{"compound": "ordered Pb2SnSe0.5S0.5Te2", "space_group": "Cm", "method": "vdW-DF-cx", "remark": "doubtful: it includes the strain energy of another functional's geometry", "energy of mixing from Pb2SnSeTe2 and Pb2SnSTe2 in the P3m1 structure [meV/atom]": 0.895}